Simulation summary

Mg2AgGaSe4 (magnesium silver gallium selenide) in I-42m was studied in DFT-PBEsol, where its unit cell volume equals 403.2 Å³ and its number of formula units Z equals 2. ordered TiSe1.5Te0.5 in P-6m2 was studied in r2SCAN+rVV10, where its unit cell volume (12 atoms) equals 284.2 Å³. Within r2SCAN+U, CaCoF5 (calcium cobalt fluoride) in C2/c is found to have a unit cell volume of 398.2 Å³ and a number of formula units Z of 4. Within r2SCAN+D4, As8Te3 in R-3m is found to have a unit cell volume (hexagonal axes) of 811.1 Å³ and a number of formula units Z of 3. Within DFT-r2SCAN, La2CoIr3As4 (lanthanum cobalt iridium arsenide) in P-4m2 is found to have a unit cell volume (Z = 1) of 185.6 Å³ and a volume per atom of 18.56 Å³. Within DFT-r2SCAN, NdThTaSiO8 in C2 is found to have a unit cell volume of 306.0 Å³ and a number of formula units Z of 2. the Sc-Ga compound Sc3Ga in Immm was studied in DFT-r2SCAN, where its unit cell volume equals 172.6 Å³ and its number of formula units Z equals 2. Co3Cu2AgSb6 (cobalt copper silver antimonide) in R-3 was studied in DFT-PBEsol, where its unit cell volume (hexagonal axes) equals 653.2 Å³, its number of atoms in the cell equals 36 and its volume per atom equals 18.14 Å³. Within DFT-r2SCAN, LiMgInO3 in Imm2 is found to have a unit cell volume of 122.8 Å³ and a number of formula units Z of 2. Within r2SCAN+rVV10, Nb2Se3 (niobium selenide) in P21/m is found to have a unit cell volume (Z = 2) of 202.6 Å³ and a volume per atom of 20.26 Å³. the Ti-Ta-W-Sn compound TiTa4W4Sn in R3m was studied in DFT-r2SCAN, where its unit cell volume (hexagonal axes) equals 513.6 Å³, its number of formula units Z equals 3 and its volume per atom equals 17.12 Å³. alpha-titanium in P63/mmc was studied in SCAN, where its unit cell volume (2 atoms) equals 34.43 Å³.